When the (101) surface plane of tetragonal SrPd2P2 (I4/mmm) (top layer P, then Pd) is calculated with r2SCAN, the workfunction is 4.64 eV.
When orthorhombic HgAlF5 (Immm) is calculated with r2SCAN, the a-axis hole effective mass is 3.0 m₀, the hole effective mass along b is 7.1 m₀ and the hole mass parallel to the c-axis is 37 m₀.
When monoclinic C3H5F5O2S (P2_1/c) is calculated with r2SCAN+rVV10, the ΔHf is -1.06 eV per atom.
We ran r2SCAN and r2SCAN+rVV10 on orthorhombic K2PdP2 (Cmcm) and found that its ε_inf is 6.85, its ε0 − ε∞ is 4.06, its RI is 2.62, its birefringence is 0.907, its below-bandgap Fresnel reflectance is 0.200 and its clamped-ion polarisability is 20.3 Å³ per formula unit.
We ran r2SCAN on orthorhombic Ca2AuGe3 (Fmmm) and found that its N_3d(EF) of Ca in states/(eV·Ca atom) is 0.16, its N_5d(EF) of Au in states/(eV·Au atom) is 0.025, its N_4s(EF) of Ge in states/(eV·Ge atom) is 0.002 and its N_4p(EF) of Ge in states/(eV·Ge atom) is 0.12.
When tetragonal FeWO4Cl (P4/nmm) is calculated with r2SCAN+U+rVV10, the 3p orbital population per Cl atom (occupied states) is 5.6 and the occupied Cl 3p band centre relative to the VBM is -1.09 eV.
We ran r2SCAN+U on orthorhombic Mn3TeO8 (Cmc2_1) and found that its E above hull is 67 meV atom⁻¹, its mass density is 5.05 g/cm3 and its DFT+SOC formation energy is -1.634 eV per atom.
We ran HSE06 on the (10-10) surface plane of NiAs-type AlP (15.5-Å-thick slab) (remark: doubtful: it includes the strain energy of another functional's geometry) and found that its surface energy per unit area is 1.17 J/m^2.
When orthorhombic LaScO3 (Pnma) is calculated with r2SCAN, the ε∞ (r2SCAN) is 4.63.
When monoclinic C15H16INO3 (P2_1) is calculated with r2SCAN+rVV10, the E above hull is 228 meV atom⁻¹, the cohesive energy Ec is 4.84 eV per atom, the mass density is 1.79 g/cm3 and the DFT+SOC formation energy is -0.175 eV per atom.
We ran r2SCAN on monoclinic Na4P2S6 (C2/m) and found that its rms vibrational amplitude of S in the a direction at 298 K is 0.128 Å, its rms displacement of S along the b axis at 298 K is 0.128 Å and its rms vibrational amplitude of sulfur in the c direction at 298 K is 0.126 Å.
We ran r2SCAN on monoclinic Sr2LaRhO6 (P2_1/c) and found that its Js is 0.16 T and its spin polarisation P(EF) is -100 %.
We ran r2SCAN+rVV10 on triclinic C9H18Cl2N6OS (P-1) and found that its minimum H–Cl interatomic distance is 2.08 Å.
When Ge6Si5C3 (Cm) (+2% uniaxial strain along [001]) is calculated with r2SCAN, the computed E_gap is 0.00 eV.
When tetragonal TiAgZn (P4/nmm) is calculated with r2SCAN, the lightness (L*) is 84, the a* value is -2, the CIE 1976 b* coordinate is 9 and the chroma C* is 9.
When MgCdTe2 (R3m) is calculated with r2SCAN+rVV10, the temperature derivative of thermal pressure in the a direction at 300 K is 0.59 MPa/K, the b-axis thermal pressure coefficient at 300 K is 0.59 MPa/K and the c-axis thermal pressure coefficient at 300 K is 0.56 MPa/K.
We ran r2SCAN on orthorhombic RbCaPbF7 (Cmcm) and found that its CBM effective mass is 0.96 m₀.
We ran r2SCAN+rVV10 with HSE06 band edges on Pm-3m SrTiO3(100) on Fm-3m LaN(100) and found that its VBO (SrTiO3 relative to LaN) is -1.35 eV and its CBO (SrTiO3 relative to LaN) is 1.35 eV.
When CsSeO2F (P21/m) is calculated with r2SCAN+rVV10 shifted to the HSE06 gap, the long-wavelength limit of the optical refractive index n∞ is 1.65, the ε_inf is 2.71, the n at 589 nm is 1.67, the optical anisotropy Δn in the long-wavelength limit is 0.152, the birefringence Δn at 589 nm is 0.165 and the νd is 39.
We ran r2SCAN on tetragonal HfMnRu2 (P4/mmm) and found that its magnetic moment per atom is 0.86 μB per atom.
When monoclinic MgCd3SeTe3 (Pm) is calculated with HSEsol, the computed smallest direct gap is 1.383 eV.
When monoclinic Na2SeS4 (P2_1/c) is calculated with HSE06+D3, the computed smallest direct gap is 2.18 eV, the bandgap calculated with spin–orbit coupling (SOC) is 2.16 eV, the mass density is 2.72 g/cm3 and the signed distance to the hull of all other phases (positive above) is 37 meV atom⁻¹.
We ran vdW-DF3-opt2 on cubic Ca2Au6In (Fm-3m) and found that its density of electronic states g(E) within roughly 0.2 eV on either side of the Fermi level is 0.259 states/eV per atom.
When triclinic La4Zr3O12 (P-1) is calculated with r2SCAN, the elastic stiffness constant C11 is 233 GPa, the elastic stiffness constant C12 is 125 GPa, the elastic stiffness constant C13 is 115 GPa, the elastic stiffness constant C22 is 252 GPa, the elastic stiffness constant C23 is 106 GPa and the elastic stiffness constant C33 is 218 GPa.